First-principles data

We ran r²SCAN+D3(BJ)-ATM on hafnium diselenide in No. 14 and found that its lowest optical phonon frequency at Γ (imaginary shown as negative) is 54.43 cm⁻¹.
When PbWF6 in No. 225 is calculated with LDA, the lowest optical phonon frequency at Γ (imaginary shown as negative) is -48.50 cm⁻¹.
When lithium hexafluoroarsenate in No. 225 (cell parameters taken from LiPF6) is calculated with r2SCAN, the lowest optical phonon frequency at Γ (imaginary shown as negative) is -102.8 cm⁻¹.
When Nb5Pd in No. 65 (-2% biaxial strain parallel to (010)) is calculated with PET-OMat-S (machine-learned potential), the lowest optical phonon frequency at Γ (imaginary shown as negative) is 110.3 cm⁻¹.